Computed values

Task: estimate the r2SCAN with HSE06 band edges result for the O vacancy in gallium orthoniobate (GaNbO₄) (C2/m, No. 12) (site 4i at 0.14 0 0.02).
Answer: zero phonon line (hole capture at charge 0) 2.98 eV, relaxation energy (hole capture at charge 0) 1.68 eV, mean phonon energy (hole capture at charge 0) 39 meV, lower bound on the Huang Rhys factor (hole capture at charge 0) 43.4 and emission peak if radiative (hole capture at charge 0) 1.30 eV

Task: estimate the r2SCAN+rVV10 result for BaSrZnGa (R3m, No. 160) (remark: metallic, and in good metals electrons carry most of the heat).
Answer: electronic thermal conductivity by Wiedemann Franz at 300 K (r2SCAN) 6.6 W/(m K), bulk over shear modulus 1.75, longitudinal sound speed 2.77 km/s, transverse sound speed 1.58 km/s, mean sound speed 1.76 km/s, Debye temperature 158 K and minimum lattice thermal conductivity 0.30 W/(m K)

Task: estimate the GAM result for a neutral interstitial Ar atom in HgCrF₆ (R-3, No. 148) (32-atom cell, from the pure elements) (remark: doubtful: it includes the strain energy of another functional's geometry).
Answer: defect formation energy 2.17 eV

Q: What does r2SCAN + spin-orbit coupling give for holes in SrCd2P2 (P-3m1)?
A: The highest power factor over relaxation time (300 K) is 9.9 ×10¹⁰ W/(m K² s), the highest power factor over relaxation time (600 K) is 29 ×10¹⁰ W/(m K² s) and the highest power factor over relaxation time (900 K) is 51 ×10¹⁰ W/(m K² s).